| Formula | Space group | Case | Theory | Result |
|---|---|---|---|---|
| LiAg | P4/mmm, tetragonal | 3 + 3 superlattice | DFT-r2SCAN | directionally averaged bare plasma frequency 6.608 eV; basal-plane Drude plasma energy ħω_p 6.663 eV; Drude plasma frequency for light polarized along c 6.496 eV; directionally averaged resistivity–mean free path product 11.46 10⁻¹⁶ Ω m²; in-plane ρλ product 11.15 10⁻¹⁶ Ω m²; ρλ along the c-axis 12.13 10⁻¹⁶ Ω m² |
| AgSn | P-3m1 | on the lattice of AgAl | DFT-PBEsol | directionally averaged bare plasma frequency 10.61 eV; basal-plane Drude plasma energy ħω_p 11.01 eV; Drude plasma frequency for light polarized along c 9.753 eV; directionally averaged resistivity–mean free path product 6.264 10⁻¹⁶ Ω m²; in-plane ρλ product 5.854 10⁻¹⁶ Ω m²; ρλ along the c-axis 7.287 10⁻¹⁶ Ω m² |
| Ti3AlGe | Pm-3m, cubic | - | DFT-r2SCAN | directionally averaged bare plasma frequency 2.453 eV; directionally averaged resistivity–mean free path product 18.08 10⁻¹⁶ Ω m²; Hill-averaged Poisson ratio 0.306 |
| Ru2Al3 | I4/mmm, tetragonal | - | DFT-PBEsol | directionally averaged bare plasma frequency 4.305 eV; basal-plane Drude plasma energy ħω_p 4.838 eV; Drude plasma frequency for light polarized along c 2.965 eV; directionally averaged resistivity–mean free path product 16.81 10⁻¹⁶ Ω m²; in-plane ρλ product 13.68 10⁻¹⁶ Ω m²; ρλ along the c-axis 31.02 10⁻¹⁶ Ω m² |